| formula | space group | method | remark | result |
|---|---|---|---|---|
| cubic CrCu13Si3S16 | P-43n, cubic | r2SCAN | - | compression modulus 90 GPa |
| orthorhombic silver chromate | Fddd, orthorhombic | r2SCAN | - | V_zz(O) 3.77 ×10²¹ V/m²; EFG asymmetry parameter η at the O site 0.73; absolute value of eQV_zz/h at the oxygen nucleus 2.33 MHz; highest ν_NQR(O) 0.644 MHz |
| In8Ga5Te87 glass | - | r2SCAN+rVV10 | a learned potential made the glass; this method failed its lab check; its conductivities tend to be low | harmonic Allen-Feldman heat conductivity at room temperature 0.132 W/m·K; α(300 K) 0.117 mm²/s |
| tetragonal Ta50KTe10 | I4/m, tetragonal | r2SCAN | - | compression modulus 45 GPa |